Crystal, Method, Remark, Theoretical band-gap energy of the gate insulator [eV]
amorphous HfO2 on GaSb, dielectric-dependent PBE0, a learned potential made the glass; this method failed its lab check, 6.232
a-Hf₀.₆Nb₀.₄O₂.₂ gate dielectric on MoS₂ monolayer, dielectric-dependent PBE0, a learned potential made the glass; this method failed its lab check, 5.517
a-B₀.₉Hf₀.₁O₁.₅₅ gate dielectric on Si, dielectric-dependent PBE0, a learned potential made the glass; this method failed its lab check, 9.469
a-Al₀.₇Ga₀.₃O₁.₅ gate dielectric on GaN, dielectric-dependent PBE0, a learned potential made the glass, 6.209